Calculated properties

Task: estimate the r2SCAN result for Tc2Ru5Ir in Amm2.
Answer: L* 86, CIELAB red-green coordinate a* -2, b* coordinate in CIELAB colour space -3 and C* (CIELAB color) 3

Q: What does r2SCAN give for As4 Au1 Sn5 in No. 139?
A: The L* is 89, the CIELAB red-green coordinate a* is -1, the b* coordinate in CIELAB colour space is -2 and the C* (CIELAB color) is 2.

Q: What does r2SCAN give for Ag1 Ge3 La2 Zn4 in No. 115?
A: The L* is 79, the CIELAB red-green coordinate a* is 0.00, the b* coordinate in CIELAB colour space is 0.00 and the C* (CIELAB color) is 1.

Q: What does r2SCAN give for Ba1 Ge2 Mg4 Si1 in No. 123?
A: The L* is 77, the CIELAB red-green coordinate a* is -1, the b* coordinate in CIELAB colour space is -4 and the C* (CIELAB color) is 4.

Q: What does r2SCAN give for Ni1 Sc1 Zn4 in No. 12?
A: The L* is 81, the CIELAB red-green coordinate a* is 2, the b* coordinate in CIELAB colour space is 4 and the C* (CIELAB color) is 4.

Q: What does r2SCAN give for Ge3 Pd4 Sn1 Y2 in No. 115?
A: The L* is 75, the CIELAB red-green coordinate a* is 6, the b* coordinate in CIELAB colour space is 6 and the C* (CIELAB color) is 9.

Q: What does r2SCAN give for Zn1 Zr5 in No. 65?
A: The L* is 81, the CIELAB red-green coordinate a* is 2, the b* coordinate in CIELAB colour space is 3 and the C* (CIELAB color) is 3.

Task: estimate the r2SCAN result for C1 Co2 Mg1 Mn1 in No. 123.
Answer: L* 74, CIELAB red-green coordinate a* 1, b* coordinate in CIELAB colour space 4 and C* (CIELAB color) 4

Q: What does r2SCAN give for Cu1 Ge2 Pr1 in No. 63?
A: The L* is 80, the CIELAB red-green coordinate a* is 0.00, the b* coordinate in CIELAB colour space is 5 and the C* (CIELAB color) is 5.

Task: estimate the r2SCAN+rVV10 result for As1 Ba1 Bi1 Pt1 in No. 63.
Answer: L* 72, CIELAB red-green coordinate a* 3, b* coordinate in CIELAB colour space 6 and C* (CIELAB color) 7

Q: What does r2SCAN give for Fe1 Ga3 Sr2 in No. 194?
A: The L* is 78, the CIELAB red-green coordinate a* is 2, the b* coordinate in CIELAB colour space is 9 and the C* (CIELAB color) is 9.

Q: What does r2SCAN give for Sc3P2Se in P-3m1?
A: The L* is 63, the CIELAB red-green coordinate a* is 2, the b* coordinate in CIELAB colour space is -3 and the C* (CIELAB color) is 4.

Q: What does r2SCAN give for Cu2 Hf2 Sn1 in No. 65?
A: The L* is 77, the CIELAB red-green coordinate a* is 0.00, the b* coordinate in CIELAB colour space is 3 and the C* (CIELAB color) is 3.

Task: estimate the r2SCAN result for Au2 Sr3 in No. 148.
Answer: L* 86, CIELAB red-green coordinate a* -1, b* coordinate in CIELAB colour space 6 and C* (CIELAB color) 6

Q: What does r2SCAN give for Hf1 In1 Pt2 in No. 194?
A: The L* is 66, the CIELAB red-green coordinate a* is 3, the b* coordinate in CIELAB colour space is -10 and the C* (CIELAB color) is 11.

Task: estimate the r2SCAN result for Ga8 La3 Zn3 in No. 12.
Answer: L* 83, CIELAB red-green coordinate a* 0.00, b* coordinate in CIELAB colour space 2 and C* (CIELAB color) 2